Computed values

Compound	Symmetry	Method	Result
niobium gold carbide (Nb<sub>2</sub>AuC)	#166	r2SCAN	cell volume (hexagonal axes, Z = 3) 180.4 Å³
Ga3Al2As4P	R3m	PET-OMat-S (machine-learned potential)	cell volume (hexagonal axes) 693.4 Å³; number of formula units Z 3
Ir-Cu-Pd compound Ir<sub>2</sub>Cu<sub>2</sub>Pd	#166	PBEsol	cell volume (hexagonal axes) 198.8 Å³; number of formula units Z 3; volume per atom 13.25 Å³
Cu-W compound CuW<sub>3</sub>	#71	PET-OMAD-S (machine-learned potential)	cell volume (8 atoms) 118.7 Å³; volume per atom 14.83 Å³
Y4STe5	C2/m	MACE-MPA-0 (machine-learned potential)	cell volume 670.7 Å³; number of formula units Z 2; volume per atom 33.53 Å³
tin hafnium germanide (SnHf<sub>3</sub>Ge<sub>4</sub>)	#215	PBEsol	cell volume 225.4 Å³; number of formula units Z 1
filled skutterudite CeRu₄P₁₂	-	RPBE	cell volume 536.5 Å³; number of atoms in the cell 34
B20 manganese silicide	-	PBEsol	cell volume (Z = 4) 89.36 Å³
PbSi<sub>5</sub>N<sub>8</sub>	#166	MACE-MPA-0+D3(BJ) (machine-learned potential)	cell volume (hexagonal axes) 395.8 Å³; number of formula units Z 3
NbRuSi	F-43m	MACE-MPA-0 (machine-learned potential)	cell volume (12 atoms) 212.8 Å³; volume per atom 17.74 Å³
AuBiTeSe	R3m	PBEsol	cell volume (hexagonal axes, Z = 3) 304.8 Å³; volume per atom 25.40 Å³
ordered Ba<sub>0.5</sub>Sr<sub>0.5</sub>NbO<sub>3</sub>	#225	LDA	cell volume 529.8 Å³; number of atoms in the cell 40